Al2GaB3N6 in P31m / GGA-PBEsol / conventional cell volume (12 atoms): 99.79 Å³